Calculated properties

[PET-OMAD-S (machine-learned potential)] BaBiPS4 (C2/m): volume of the conventional unit cell = 695.9 Å³, number of formula units Z = 4
[GGA-PBEsol] CNi6Zn2 (Fm-3m): volume of the conventional unit cell = 374.1 Å³, number of formula units Z = 4
[OFR2] NbNi2 (Fd-3m): volume of the conventional unit cell (Z = 8) = 301.6 Å³, volume per atom = 12.57 Å³
[r2SCAN+rVV10] BaO3Te (Pm-3m): volume of the conventional unit cell = 78.95 Å³, number of formula units Z = 1
[rVV10] SiSnTe3 (P-31m): volume of the conventional unit cell (Z = 2) = 324.6 Å³, volume per atom = 32.46 Å³
[SCAN+rVV10] HfTiC (P4/nmm): volume of the conventional unit cell = 76.38 Å³, number of formula units Z = 2
[PET-OMat-S (machine-learned potential)] FeMn (Pm-3m): volume of the conventional unit cell = 22.17 Å³, number of formula units Z = 1
[rev-vdW-DF2] SSeTeZn3 (Imm2): volume of the conventional unit cell = 289.0 Å³, number of atoms in the cell = 12
[GGA-PBEsol] Ga4N3P (I-42m): volume of the conventional unit cell = 212.1 Å³, number of formula units Z = 2, volume per atom = 13.26 Å³
[rev-vdW-DF2] Bi7ITe10 (P3m1): volume of the conventional unit cell = 637.6 Å³, number of formula units Z = 1, volume per atom = 35.42 Å³
[GGA-PBE] MgSeTe4Zn4 (Imm2): volume of the conventional unit cell = 584.2 Å³, number of atoms in the cell = 20
[GGA-PBEsol] Cd2SeSn2Te3 (C2/m): volume of the conventional unit cell = 444.0 Å³, number of formula units Z = 2, volume per atom = 27.75 Å³
[r²SCAN] Nb2O8W (Cm): volume of the conventional unit cell = 307.7 Å³, number of formula units Z = 2, volume per atom = 13.99 Å³
[r²SCAN] Mg2Ta8V3Be36C30 (P4/mmm): volume of the conventional unit cell = 639.1 Å³, number of formula units Z = 1, volume per atom = 8.090 Å³
[r²SCAN] scheelite-type CaO4W: volume of the conventional unit cell (24 atoms) = 311.7 Å³, volume per atom = 12.99 Å³
[SevenNet-l3i5 (machine-learned potential)] IrKSe2 (R3m): volume of the conventional unit cell (hexagonal axes) = 287.3 Å³, number of formula units Z = 3
[r²SCAN] La5Lu3Sb8 (R-3m): volume of the conventional unit cell (hexagonal axes, Z = 3) = 1565 Å³, volume per atom = 32.60 Å³
[r2SCAN+U] FeGeK2O4 (I-4): volume of the conventional unit cell = 243.0 Å³, number of atoms in the cell = 16, volume per atom = 15.19 Å³
[GFN1-xTB (tight binding)] luzonite-type Ga3InP4: volume of the conventional unit cell = 185.1 Å³, number of formula units Z = 1
[r²SCAN] Li2MgS2Se2Zr (P2/m): volume of the conventional unit cell = 155.3 Å³, number of formula units Z = 1, volume per atom = 19.41 Å³
[GGA-PBEsol] Co4FeNi2Pd (Pm): volume of the conventional unit cell (8 atoms) = 88.78 Å³
[HSE12s] LiMoOsAl (F-43m): volume of the conventional unit cell = 215.8 Å³, number of formula units Z = 4
[PET-MAD-S 1.6 (machine-learned potential)] Ti3WZn2 (P4/mmm): volume of the conventional unit cell (Z = 1) = 93.63 Å³
[GGA-PBE] Sr2ZrSnO6 (P4/m): volume of the conventional unit cell (Z = 1) = 142.3 Å³